Calculated properties

- Ta2WNi (P4/mmm): MACE-MPA-0 (machine-learned potential) unit cell volume (4 atoms) 63.08 Å³
- LaY₂B₆ (R-3m): AM05 unit cell volume (hexagonal axes, Z = 3) 335.2 Å³, volume per atom 12.41 Å³